At the GGA-PBEsol level, AgCuSb$_{2}$S$_{4}$ (I-42m) shows a softest optical mode frequency at q = 0 (negative if unstable) of -65.33 cm-1.

According to r²SCAN, Nb$_{6}$Cr (C2/m) has a V/N of 17.1 Å^3/atom.

At the r²SCAN + spin-orbit coupling level, holes in Ca4N2S (Cmcm) shows a Seebeck coefficient α for a doping density of 1e+18/cm³ at 900 K of 740 μV/K, a Seebeck coefficient α for a doping density of 1e+19/cm³ at 900 K of 547 μV/K, a Seebeck coefficient α for a doping density of 1e+20/cm³ at 900 K of 350 μV/K and a Seebeck coefficient α for a doping density of 1e+21/cm³ at 900 K of 165 μV/K.

According to rev-vdW-DF2, ordered SnZn$_{0.5}$Cd$_{0.5}$Te$_{2}$ (P3m1) (under biaxial strain of -1% in the (0001) plane) has a V/N of 34.5 Å^3/atom.

According to r²SCAN, ordered NaSi$_{0.5}$Ge$_{0.5}$H$_{3}$ (Pm) has a softest optical mode frequency at q = 0 (negative if unstable) of 62.21 cm-1, a one-third of the trace of the high-frequency dielectric tensor of 3.903 and a zero-frequency electronic refractive index (directional average) of 1.976.

At the r²SCAN level, Cu(SeO$_{2}$)$_{2}$(AsF$_{6}$)$_{2}$ (C2) shows a net spin moment of 0.05 μB/atom.

At the PBEsol, for its lowest face level, Ba4As3 (I-43d) shows a γ$_{s}$ of 0.34 J m-2 and a work function of 2.26 eV.

According to r²SCAN, Sr$_{2}$Ir$_{2}$InSi (P4mm) has a N(E$_{F}$) with SOC of 0.45 per eV per atom.

According to MS-PBEl, ordered CaHf$_{0.5}$Zr$_{0.5}$As$_{2}$ (P2/m) has a V/N of 23.2 Å^3/atom.

At the RPA+ on r²SCAN's orbitals level, C$_{i}$ diffusion in zinc monoxide (wurtzite, 2+ charge state) (remark: this method missed its lab check) shows a migration barrier in the (0 0 1) plane of 1.00 eV.

At the r²SCAN+rVV10 level, ordered NaInTe$_{1.5}$S$_{0.5}$ (C2) shows a CBM effective mass of 0.25 mₑ.

At the HSE level, Na2Ni(CO3)2 (R-3) shows a maximum magnitude of the atomic-sphere moment μ(Ni) of 1.75 Bohr magnetons.

According to r²SCAN, the (010) face of ordered Ga$_{1.5}$Al$_{0.5}$NAs (Cm) (t$_{film}$ = 8.9 Å) has a CBM depth below vacuum of 4.30 eV.

At the HSE12s level, a (0001) film of Rh2Co (about 13 Å thick ({111} on the underlying cubic axes)) shows a density of states within about 0.2 eV of the Fermi energy of 0.392 states/eV per atom, a spin polarisation in the vicinity of the Fermi level of -47.90 % and a highest spin magnetic moment among all atomic sites of 2.434 Bohr magnetons.

According to GGA-PBEsol, La4Ni8AgPdSb6 (I-42m) has a ΔH$_{f}$ of -0.67 eV atom⁻¹.

At the r²SCAN level, Ca$_{3}$Al$_{2}$Sn$_{3}$ (Pnma) shows a minimum Al–Sn interatomic distance of 2.74 angstrom, a minimum Ca–Sn interatomic distance of 3.16 angstrom and a minimum Ca–Al interatomic distance of 3.18 angstrom.